DFT results

* Cu3MoS4 [P-43m, no. 215], constrained to the MoCu3Se4 lattice: LAK mean density of states in a window of roughly ±0.2 eV centred on EF 0.501 states/eV per atom, spin polarization near EF 100 %, maximum site-projected spin moment 0.830 μ_B
* Ru2Ge [Pnma]: r2SCAN, from the Fermi surface average plasma frequency ωp 3.43 eV
* 4H-CdBr2: r2SCAN and r2SCAN+rVV10 static dielectric constant κ 7; vs experimental value: CdBr2 (C19, R-3m): static permittivity = 8.6
* Ac2SeO6 [Fm-3m, no. 225]: r²SCAN mean Bader effective charge QB of Ac 2.33 e, mean Bader effective charge QB of Se 2.85 e, mean Bader effective charge QB of O -1.25 e
* 2H-MoS2 [P63/mmc], P on S's site next to a vacancy of Mo: HSE06 (remark: P_S–v_Mo(0) can rearrange into a lower defect; P_S–v_Mo can rearrange into a lower defect) total spin moment for q = 0 1 μ_B
* TiCoRuSn [F-43m]: r²SCAN n(Ti 3d) per atom summed over filled states 2.8, titanium 3d band centre (filled states only, Fermi level at zero) -2.37 eV, n(Co 3d) per atom summed over filled states 7.9, cobalt 3d band centre (filled states only, Fermi level at zero) -2.31 eV, n(Ru 4d) per atom summed over filled states 7.6, ruthenium 4d band centre (filled states only, Fermi level at zero) -2.60 eV
* AuRh2Mg3 [Cmmm, no. 65], constrained to the Mg3Rh2Ni lattice: r²SCAN electron-phonon coupling constant λ 0.094, electronic mean free path at T = 300 K 44.44 nm
* GaNi12Fe3 [P4/mmm, no. 123]: r²SCAN mean Bader effective charge QB of Fe 0.53 e, mean Bader effective charge QB of Ni -0.17 e, mean Bader effective charge QB of Ga 0.43 e
* Zn2Mn [I4/mmm, no. 139]: r²SCAN formation energy per atom -0.1 eV atom⁻¹
* CaPt4Au [F-43m]: r²SCAN 11 component of the elastic stiffness tensor in Voigt notation 222 GPa, 12 component of the elastic stiffness tensor in Voigt notation 140 GPa, 44 component of the elastic stiffness tensor in Voigt notation 75.5 GPa
* Ir(111) on top of Pd(111): r2SCAN+rVV10 interfacial work of separation 4.81 J/m², minimum interfacial distance 2.72 Å, work function of Ir minus that of Pd 0.280 eV
* AlLa3O [Pm-3m, no. 221]: r2SCAN+rVV10 CIE L* 83, CIELAB a* 4
* Dy3ONS2 [C2/m]: r²SCAN mean atomic volume 19 Å^3/atom
* NiRu2W [P4/mmm, no. 123]: GGA-PBEsol formation energy per atom 0.0 eV atom⁻¹
* MgCs2Br4 [I4/mmm, no. 139], (100) slab, 8.0 Å slab: HSE06 mean nearest-neighbour (NN) spacing 2.940 Å, slab thickness between the outermost nuclei 5.812 Å, shortest nearest-neighbor distance 2.600 Å
* PdSc2Mg2 [I4/mmm, no. 139], neutral Sc antisite on the Pd site (Sc_Pd), periodic cell with 25 atoms: revTPSS mean density of states in a window of roughly ±0.4 eV centred on EF 0.908 states/eV per atom
* BaPdIn6 [P4/mmm]: r²SCAN n(In 5p) per atom summed over filled states 2.2, indium 5p band centre (filled states only, Fermi level at zero) -3.02 eV
* FeMnCaF6 [P42nm, no. 102], at T = 300 K: r2SCAN+U cubic anharmonic force as a percentage of the harmonic force at classical thermal displacements 24, four-phonon share of heat-carrying phonon scattering in per cent 22, Wigner coherence term as a percentage of total κL 23
* ordered Pt2Si0.5Ge0.5 [Imma, no. 74]: r²SCAN mean atomic volume 15 Å^3/atom
* C9H9NO3S [P-1, no. 2]: r2SCAN+rVV10 E(VB) − E(VB−1) 0.00 eV
* Ga2BeS4 [I-4, no. 82]: r²SCAN magnitude of e²qQ/h at the S site 18.7 MHz, max. NQR freq. (S) 9.61 MHz
* AuAgBa2 [Pmc21, no. 26]: r²SCAN mean Bader atomic volume of barium 32.1 Å^3, mean Bader atomic volume of silver 35.8 Å^3, mean Bader atomic volume of gold 38.8 Å^3
* HfSiO4 [I41/amd], Co migration by the interstitial mechanism, zircon-type, charge 0, unpaired electrons: 1: r²SCAN Em along [0 0 1] 0.53 eV, upper bound on the 3D migration barrier 2.18 eV
* Fe9V2La [R-3m, no. 166]: r²SCAN dNN(Fe–Fe) 2.36 Å, shortest V–Fe bond length 2.77 Å, shortest La–Fe bond length 2.88 Å